Calculated properties

[DFT (r2SCAN)] Al3 Ga1 Pd4 in R-3m: electrons per atom (filled shells, Al 3p) = 2.1, band centre from the Fermi level (filled shells, Al 3p) = -4.38 eV
[r2SCAN+rVV10] Ag1 K1 Se1 in P4/nmm: net moment = 0.00 μB/atom
[r2SCAN+rVV10] Rb2MgSnSe4 in I-42m: electrons per atom (filled shells, Rb 4p) = 6.0, band centre from the valence band top (filled shells, Rb 4p) = -10.25 eV, electrons per atom (filled shells, Sn 5s) = 1.2, band centre from the valence band top (filled shells, Sn 5s) = -7.31 eV, electrons per atom (filled shells, Sn 5p) = 2.1, electrons per atom (filled shells, Se 4p) = 4.9
[DFT (r2SCAN)] Er1 Na1 O2 in C2/c: electron Frohlich coupling = 2.10, electron polaron binding = 141 meV, electron polaron mass = 0.62 m_e, hole Frohlich coupling = 5.56, mean longitudinal polar phonon = 65 meV